crystal	space group	system	theory	remark	result
LaRh3Ga2	P6/mmm	-	r2SCAN+SOC	doubtful	DOS within ~0.2 eV of EF 0.559 states/eV per atom
S4Se2SnTa2	P3m1	-	rev-vdW-DF2	-	DOS within ~0.2 eV of EF 0.778 states/eV per atom
GeSi3VW	P4mm	-	r2SCAN+SOC	-	DOS within ~0.2 eV of EF 0.308 states/eV per atom
AlPt	Pmmn	-	HSE12s	-	DOS within ~0.2 eV of EF 0.280 states/eV per atom; Fermi velocity averaged over the Fermi surface 8.336 10⁵ m/s
CuGaIrPd	F-43m	-	SOGGA	-	DOS within ~0.2 eV of EF 0.357 states/eV per atom; Fermi velocity averaged over the Fermi surface 5.589 10⁵ m/s; G_VRH 76.64 GPa; VRH-averaged elastic modulus E 206.8 GPa; single-crystal elastic constant C11 278.8 GPa; single-crystal elastic constant C12 203.8 GPa
IrSn4	Ccce	[001] axis strained uniaxially by +1%	OFR2	doubtful	DOS within ~0.2 eV of EF 0.403 states/eV per atom
Mn2NiTa3	Cmmm	-	r2SCAN	-	DOS within ~0.2 eV of EF 0.836 states/eV per atom
Cu2P(1 1 1) slab	Fm-3m	15.6 Å thick film	BLYP	-	DOS within ~0.2 eV of EF 0.450 states/eV per atom
USi3	Pm-3m	+1.5% biaxial strain in the (001) plane	OFR2	-	DOS within ~0.2 eV of EF 0.763 states/eV per atom; Fermi velocity averaged over the Fermi surface 4.169 10⁵ m/s; E_strain 5.584 meV/atom; average in-plane normal stress (+ tensile, − compressive) 3.841 GPa
RhSbU	F-43m	-	BEEF-vdW	-	DOS within ~0.2 eV of EF 2.323 states/eV per atom; Fermi velocity averaged over the Fermi surface 0.602 10⁵ m/s; degree of spin polarisation around EF 98.11 %; G_VRH 35.86 GPa; VRH-averaged elastic modulus E 96.70 GPa; single-crystal elastic constant C11 170.4 GPa
Ta3W2Ru	Cmm2	-	r2SCAN	-	DOS within ~0.2 eV of EF 0.761 states/eV per atom; Drude plasma energy ħω_p averaged over directions 5.367 eV; (ρλ)_avg over directions 10.04 10⁻¹⁶ Ω m²
BaZrN2	R-3m	-	r2SCAN+rVV10	-	DOS within ~0.2 eV of EF 0.085 states/eV per atom
CuS2	Pnnm	-	HSE06	-	DOS within ~0.2 eV of EF 0.341 states/eV per atom
BaO4	P2/m	-	r2SCAN+D3(BJ)	-	DOS within ~0.2 eV of EF 0.668 states/eV per atom
GeNb7	Pm-3	-	HISS	-	DOS within ~0.2 eV of EF 0.576 states/eV per atom
Ir4LiMgSn4	Pmm2	under biaxial strain of +1.5% in the (001) plane	mTASK	-	DOS within ~0.2 eV of EF 0.377 states/eV per atom